DFT results

self-consistent phonons (a learned potential corrected by r²SCAN+rVV10, on DFT's structure as the potential relaxed it when warm) gives KRhTe<sub>2</sub> [R-3m] (temperature: 300) a SCPH lattice vibrational free energy at 300 K (r2SCAN-corrected machine-learned force field) of -40.5 meV/atom, a S<sub>vib</sub> (300 K, SCPH, r2SCAN-corrected MLIP) of 154.8 J/(mol K) and an onset temperature of phonon stability (SCPH, ML potential corrected to r²SCAN) of 0.0 K.
self-consistent phonons (a learned potential corrected by r²SCAN, on DFT's structure as the potential relaxed it when warm) gives chalcopyrite zinc germanium arsenide (ZnGeAs2) [I-42d] (temperature: 300) a SCPH lattice vibrational free energy at 300 K (r2SCAN-corrected machine-learned force field) of -20.3 meV/atom, a S<sub>vib</sub> (300 K, SCPH, r2SCAN-corrected MLIP) of 132.4 J/(mol K), an onset temperature of phonon stability (SCPH, ML potential corrected to r²SCAN) of 0.0 K and a SCPH anharmonicity σ at T = 300 K excluding zero-point fluctuations (interatomic potential corrected to the r2SCAN level) of 0.18. Experimentally, it has a standard entropy of 150.7 J/(mol K).
self-consistent phonons (a learned potential corrected by r²SCAN+rVV10, on DFT's structure as the potential relaxed it when warm) predicts that PbPo [Fm-3m] (temperature: 300) has a SCPH lattice vibrational free energy at 300 K (r2SCAN-corrected machine-learned force field) of -103.9 meV/atom and a S<sub>vib</sub> (300 K, SCPH, r2SCAN-corrected MLIP) of 118.4 J/(mol K).
self-consistent phonons (a learned potential corrected by r²SCAN, on DFT's structure as the potential relaxed it when warm) gives BeCN<sub>2</sub> [Cmc2<sub>1</sub>] (temperature: 300) a SCPH lattice vibrational free energy at 300 K (r2SCAN-corrected machine-learned force field) of 135.4 meV/atom, a S<sub>vib</sub> (300 K, SCPH, r2SCAN-corrected MLIP) of 26.0 J/(mol K), an onset temperature of phonon stability (SCPH, ML potential corrected to r²SCAN) of 0.0 K and a SCPH anharmonicity σ at T = 300 K excluding zero-point fluctuations (interatomic potential corrected to the r2SCAN level) of 0.15.
self-consistent phonons (a learned potential corrected by r²SCAN+rVV10, on DFT's structure as the potential relaxed it when warm) gives NaPrCl<sub>4</sub> [P3] (temperature: 300) a SCPH lattice vibrational free energy at 300 K (r2SCAN-corrected machine-learned force field) of -26.4 meV/atom, a S<sub>vib</sub> (300 K, SCPH, r2SCAN-corrected MLIP) of 207.6 J/(mol K), an onset temperature of phonon stability (SCPH, ML potential corrected to r²SCAN) of 0.0 K and a SCPH anharmonicity σ at T = 300 K excluding zero-point fluctuations (interatomic potential corrected to the r2SCAN level) of 0.26.
self-consistent phonons (a learned potential corrected by r²SCAN, on DFT's structure as the potential relaxed it when warm) predicts that CuScTeSe [P21/m] (temperature: 300) has a SCPH lattice vibrational free energy at 300 K (r2SCAN-corrected machine-learned force field) of -35.2 meV/atom, a S<sub>vib</sub> (300 K, SCPH, r2SCAN-corrected MLIP) of 149.6 J/(mol K), an onset temperature of phonon stability (SCPH, ML potential corrected to r²SCAN) of 0.0 K and a SCPH anharmonicity σ at T = 300 K excluding zero-point fluctuations (interatomic potential corrected to the r2SCAN level) of 0.27.
self-consistent phonons (a learned potential corrected by r²SCAN, on DFT's structure as the potential relaxed it when warm) gives Cu<sub>2</sub>In<sub>3</sub>Si<sub>6</sub>As<sub>9</sub> [P1] (temperature: 300) a SCPH lattice vibrational free energy at 300 K (r2SCAN-corrected machine-learned force field) of -9.4 meV/atom, a S<sub>vib</sub> (300 K, SCPH, r2SCAN-corrected MLIP) of 612 J/(mol K), an onset temperature of phonon stability (SCPH, ML potential corrected to r²SCAN) of 0.0 K and a SCPH anharmonicity σ at T = 300 K excluding zero-point fluctuations (interatomic potential corrected to the r2SCAN level) of 0.19.
self-consistent phonons (a learned potential corrected by r²SCAN, on DFT's structure as the potential relaxed it when warm) gives α-AgGaO2 [R-3m] (temperature: 300) a SCPH lattice vibrational free energy at 300 K (r2SCAN-corrected machine-learned force field) of 28.3 meV/atom, a S<sub>vib</sub> (300 K, SCPH, r2SCAN-corrected MLIP) of 87.2 J/(mol K) and an onset temperature of phonon stability (SCPH, ML potential corrected to r²SCAN) of 0.0 K.
self-consistent phonons (a learned potential corrected by r²SCAN, on DFT's structure as the potential relaxed it when warm) gives MgAl<sub>2</sub>SnAs<sub>4</sub> [I-4] (temperature: 300) a SCPH lattice vibrational free energy at 300 K (r2SCAN-corrected machine-learned force field) of -9.9 meV/atom, a S<sub>vib</sub> (300 K, SCPH, r2SCAN-corrected MLIP) of 244.0 J/(mol K) and an onset temperature of phonon stability (SCPH, ML potential corrected to r²SCAN) of 0.0 K.
self-consistent phonons (a learned potential corrected by r²SCAN, on DFT's structure as the potential relaxed it when warm) gives BeZn<sub>2</sub>P<sub>2</sub> [I-42d] (temperature: 300) a SCPH lattice vibrational free energy at 300 K (r2SCAN-corrected machine-learned force field) of 0.6 meV/atom, a S<sub>vib</sub> (300 K, SCPH, r2SCAN-corrected MLIP) of 138.5 J/(mol K) and an onset temperature of phonon stability (SCPH, ML potential corrected to r²SCAN) of 0.0 K.